{"compound": "La2Cu7Al", "space_group": "P-4m2", "method": "r²SCAN", "hyperbolic window width [eV]": 0.00, "interband ε2 averaged over 800–2500 nm": 48}
{"compound": "RhCu₃Al₄", "space_group": "P4/mmm, no. 123", "method": "r²SCAN", "hyperbolic window width [eV]": 0.00, "interband ε2 averaged over 800–2500 nm": 43}
{"compound": "Fe₂NiGa", "space_group": "I4/mmm, no. 139", "method": "r²SCAN", "hyperbolic window width [eV]": 0.00, "interband ε2 averaged over 800–2500 nm": 28}
{"compound": "UCoAl₄", "space_group": "P6̄2m, no. 189", "method": "r²SCAN", "hyperbolic window width [eV]": 0.00, "interband ε2 averaged over 800–2500 nm": 53}